Computed values

brezinaite (Cr3S4) in C2/m
functional: r2SCAN meta-GGA
B/G: 1.71
speed of longitudinal sound waves: 5.78 km s⁻¹
transverse sound velocity: 3.31 km s⁻¹
average elastic wave velocity vm: 3.68 km s⁻¹
Debye temperature θD: 428 K
minimum lattice thermal conductivity: 1.1 W m-1 K-1